DFT results

DFT-r2SCAN run on RbFePO4 (P21) finished: total spin moment = 0.00 μB per formula unit
DFT-PBE run on Sc3PbN (Pm-3m) finished: total spin moment = 0.00 μB per formula unit
DFT-PBE run on BeBO2F (P21) finished: total spin moment = 0.00 μB per formula unit
DFT-r2SCAN run on K4CdP2 (R-3m) finished: total spin moment = 0.00 μB per formula unit
DFT-r2SCAN run on Zn4GeSiO8 (F-43m) finished: total spin moment = 0.00 μB per formula unit
PBEsol+SOC run on MgCd2CuO4 (Cmmm) (remark: another spin order may be lower) finished: total spin moment = 0.99 μB per formula unit
DFT-r2SCAN run on TbCu2Ga2 (P4/nmm) (remark: 4f moments left out) finished: total spin moment = 0.00 μB per formula unit
HLE16 run on C14H16Cu2N8S4 (P-1) (remark: other calculations of this phase find no net moment) finished: total spin moment = 2.00 μB per formula unit
r2SCAN+rVV10 run on CaMn2O4 (Cmcm) finished: total spin moment = 0.00 μB per formula unit
r2SCANh run on Cr2GaC (P63/mmc) (remark: in its own antiferromagnetic order) finished: total spin moment = 0.00 μB per formula unit
PBEsol+U+SOC run on Cs2CdNiF6 (Fm-3m) (remark: not the ground state) finished: total spin moment = 2.00 μB per formula unit
r2SCAN+U+rVV10 run on Mn5GeBr12 (C2/m) finished: total spin moment = 5.00 μB per formula unit
DFT-PBE run on Be(HCO2)2 (I-42d) finished: total spin moment = 0.00 μB per formula unit
rSCAN run on RuCo3Ag (R3m) (remark: another spin order may be lower) finished: total spin moment = 6.68 μB per formula unit
vdW-DF3-opt2 run on 1T-ZrSe2 (P-3m1) finished: total spin moment = 0.00 μB per formula unit
r2SCAN+rVV10 run on TiNb3S6 (Pm) (remark: the magnetic order is undecided) finished: total spin moment = 0.00 μB per formula unit
DFT-r2SCAN run on Pa5Zn (C2/m) finished: total spin moment = 0.00 μB per formula unit
DFT-PBE run on rock-salt ScN (Fm-3m) finished: total spin moment = 0.00 μB per formula unit
r2SCAN+rVV10 run on BAsF6 (P63/mmc) finished: total spin moment = 0.00 μB per formula unit
DFT-HSE06 run on Lu5Al3O12 (Ia-3d) finished: total spin moment = 0.00 μB per formula unit
DFT-PBEsol run on Mn3GaN (Pm-3m) finished: total spin moment = 2.79 μB per formula unit
r2SCAN+U+rVV10 run on CuNiF2 (R-3m) finished: total spin moment = 2.0 μB per formula unit
DFT-r2SCAN run on Ruddlesden–Popper Sr2FeO3F finished: total spin moment = 0.00 μB per formula unit
DFT-r2SCAN run on Cs4Au3 (I-43d) finished: total spin moment = 0.00 μB per formula unit
DFT-r2SCAN run on Ba2RuIrO6 (R-3m) finished: total spin moment = 0.00 μB per formula unit
DFT-HSE06 run on Li4Mn8Fe3AlO16 (P-4m2) finished: total spin moment = 5.00 μB per formula unit
DFT-r2SCAN run on Y3Mg2Ag (P4/mmm) finished: total spin moment = 0.25 μB per formula unit
DFT-PBE run on SrTiN2 (P4/nmm) finished: total spin moment = 0.00 μB per formula unit
DFT-r2SCAN run on MnFeNi2 (P4/mmm) finished: total spin moment = 0.00 μB per formula unit
r2SCAN+U run on GeVO4 (I41md) finished: total spin moment = 0.00 μB per formula unit
DFT-r2SCAN run on Mo3Al2Si4 (C222) finished: total spin moment = 0.00 μB per formula unit
r2SCAN+rVV10 run on RbMnN (P4/nmm) finished: total spin moment = 0.00 μB per formula unit